First-principles data

Formula, Space group, Case, Functional, Remark, Result, expt.
CuInTe₂, Pmn2₁, -, DFT (LDA), -, computed bandgap energy 0.00 eV, "CuInTe2 (chalcopyrite, I-42d): band gap = 0.98 eV"
non-crystalline Al₀.₂₈₅₇Mg₀.₁₄₂₉O₀.₅₇₁₄, -, "osmium-for-magnesium substitution (OsMg), mean over sites", DFT-HSE06, this method failed its lab check; a learned potential made the glass, ε(0/−1) − Ev 4.37 eV; Ec − ε(0/−1) 0.81 eV, -
TiTaRe3, Fmm2, at 20 GPa, AM05, -, computed bandgap energy 0.00 eV, -
Bi₄As₃Te, Pm, -, r2SCAN+rVV10, -, per-atom electron population of the occupied Bi(6s) states 1.9; Bi 6s-band center vs. EF (occupied states) -11.34 eV; per-atom electron population of the occupied Bi(6p) states 2.7; Bi 6p-band center vs. EF (occupied states) -3.83 eV; per-atom electron population of the occupied As(4s) states 1.8; As 4s-band center vs. EF (occupied states) -10.98 eV, -
Rb₂HgO₂(001) on top of strontium stannate (010), -, -, r2SCAN+rVV10, -, W_sep 1.66 J/m2; smallest cross-interface atomic separation 2.20 Å; interface dipole (ID) -4.51 eV, -
DyRh₃C, Pm-3m, negative charge carriers (e⁻), r2SCAN + SOC, "The undoped crystal's own electrons and holes change the coefficient by 10 μV/K or more up to 10²¹ per cm³ at 300 K, up to 10²¹ at 600 K and up to 10²¹ at 900 K, and the second set's often at heavier doping and lower temperature too. Those values hang on the overlap, and on giving electrons and holes the same relaxation time. r2SCAN can close a real gap. In the DFT code and without spin-orbit coupling, HSE06 gives these bands no gap", thermoelectric power (TEP) at 600 K with doping of 1e+18 per cubic centimetre -12 uV/K; thermoelectric power (TEP) at 600 K with doping of 1e+19 per cubic centimetre -13 uV/K; thermoelectric power (TEP) at 600 K with doping of 1e+20 per cubic centimetre -14 uV/K; thermoelectric power (TEP) at 600 K with doping of 1e+21 per cubic centimetre -21 uV/K, -
K₂SnCl₄, Cmmm, -, DFT-HSE06, -, computed bandgap energy 3.71 eV, -
TaAgCu₂, I4/mmm, on the lattice of TaRuCu2, DFT-r2SCAN, -, ρλ perpendicular to the c-axis 8.277 10⁻¹⁶ Ω m²; ρλ figure of merit for c-axis transport 15.04 10⁻¹⁶ Ω m², -